When indium sulphide (#141) is calculated with DFT-r2SCAN, the electron–LO-phonon coupling constant αe is 0.663, the Eb (electron polaron) is 24 meV and the electron polaron effective mass is 0.21 m₀.

When the strontium scandium gold oxide Sr2ScAuO6 (#225) is calculated with DFT-HSE06, the lattice constant a is 8.022 Å, the D_calc is 6.603 g/cc, the avg. NN distance rNN is 2.145 Å, the minimum first-shell distance around Sr is 2.836 Å and the maximum first-shell Sr–neighbour separation r_max is 2.836 Å.

We ran DFT-HSE06 on the thallium(I) dihydrogen phosphate(100) surface (#14) (terminated by half a layer of H, with O beneath, from the bulk band edges) and found that its conduction band minimum below the vacuum level is 2.32 eV.

When a nearest-neighbor V_Zn–Al_Ga pair in IGZO (#10) (compositionally ordered alloy) is calculated with DFT-r2SCAN (remark: Al_Ga–v_Zn can rearrange into a lower defect), the Eb (Al_Ga⁰ + V_Zn²⁻ ⇌ (Al_Ga–V_Zn)²⁻, > 0 is attractive) is 0.05 eV.